First-principles data

[PBEsol] RbLiI2O6 (Pm): bulk modulus B = 16 GPa
[r²SCAN] Ba2In5Ge3 (P-4m2): G = 16.8 GPa, elastic modulus (E) = 44.9 GPa, Poisson's ratio σ = 0.33, density ρ = 6.36 g cm⁻³, bulk modulus = 44.8 GPa, universal anisotropy = 0.78
[PBEsol with the coupling to phonons] antiperovskite La3InO (Pm-3m): electronic heat capacity coefficient γel = 8.34 mJ/(mol K²)
[r²SCAN] Ta4Cr2Ge3C3 (C2/c): Ta 5d contribution to N(EF) in states per eV per Ta atom = 0.50, Cr 3d contribution to N(EF) in states per eV per Cr atom = 0.97, Ge 4s contribution to N(EF) in states per eV per Ge atom = 0.029, Ge 4p contribution to N(EF) in states per eV per Ge atom = 0.26, C 2p contribution to N(EF) in states per eV per C atom = 0.094
[r²SCAN] TiMoSb3 (titanium molybdenum antimonide) (P-4c2): ΔHf = -0.15 eV atom⁻¹
[r²SCAN] LaTa2N4 (lanthanum tantalum nitride) (Cmcm): ωp = 2.88 eV, root-mean-square Fermi velocity = 4.55 ×10⁵ m/s, ρ0λ product = 30.0 ×10⁻¹⁶ Ω m², smallest intraband plasma frequency = 1.35 eV, plasma frequency along the direction where it is highest = 4.37 eV, resistivity × MFP along the best axis = 14.8 ×10⁻¹⁶ Ω m²
[r²SCAN] V-Ru-Rh compound V4RuRh4 (I4/mmm): V 3d contribution to N(EF) in states per eV per V atom = 1.28, Ru 4d contribution to N(EF) in states per eV per Ru atom = 0.46, Rh 4d contribution to N(EF) in states per eV per Rh atom = 0.44
[r²SCAN] Ca2Pt4Ga3As (P-4m2): G = 31.0 GPa, elastic modulus (E) = 85.5 GPa, Poisson's ratio σ = 0.38, density ρ = 10.2 g cm⁻³, bulk modulus = 117 GPa, universal anisotropy = 0.59
[r²SCAN+rVV10 with HSE06 band edges] orthorhombic Ag3PS4(100) grown on cubic AgSbF6(100): barrier height for holes going from the film to the substrate = 1.13 eV, barrier height for electrons going from the substrate to the film = 0.0875 eV
[r²SCAN] Y2Rh3PdGe4 (P-4m2): imaginary part of the interband dielectric function at 3 eV = 8.7, imaginary part of the interband dielectric function at 5 eV = 7.2
[r²SCAN] ZnO (zinc oxide), vacancy–Ag defect pair (V_Zn–Ag_Zn): pair binding energy (positive if bound) for (Ag_Zn-V_Zn) (q = +1) formed from Ag_Zn (q = 0) + V_Zn (q = +1) = 0.38 eV, pair binding energy (positive if bound) for (Ag_Zn-V_Zn) (q = 0) formed from Ag_Zn (q = 0) + V_Zn (q = 0) = 0.55 eV, pair binding energy (positive if bound) for (Ag_Zn-V_Zn) (q = -1) formed from Ag_Zn (q = 0) + V_Zn (q = -1) = 0.61 eV, pair binding energy (positive if bound) for (Ag_Zn-V_Zn) (q = -2) formed from Ag_Zn (q = 0) + V_Zn (q = -2) = 0.47 eV, pair binding energy (positive if bound) for (Ag_Zn-V_Zn) (q = -3) formed from Ag_Zn (q = -1) + V_Zn (q = -2) = -0.63 eV
[r²SCAN+rVV10] Tl2AcSbTe4 (P2/m): N(EF) including spin-orbit coupling = 0.003 per eV per atom
[r²SCAN] Ba-Pd compound Ba5Pd6 (Cmmm): absorptive part ε2 of the interband dielectric function averaged from 800 to 2500 nm = 23
[r²SCAN] Sc3Zr2N4 (C2/m): principal EFG component Vzz at the Zr site = -6.64 ×10²¹ V/m², zirconium electric field gradient (EFG) asymmetry parameter = 0.03, magnitude of the Zr quadrupole coupling constant = 28.3 MHz, highest nuclear quadrupole resonance frequency of zirconium = 8.48 MHz
[r²SCAN] Li2HgGeO4 (I-42m): principal EFG component Vzz at the O site = 7.83 ×10²¹ V/m², oxygen electric field gradient (EFG) asymmetry parameter = 0.91, magnitude of the O quadrupole coupling constant = 4.84 MHz, highest nuclear quadrupole resonance frequency of oxygen = 1.30 MHz
[G₀W₀@r²SCAN] Nb3Sb5O15 (Pnc2): computed fundamental band gap from G₀W₀ = 3.34 eV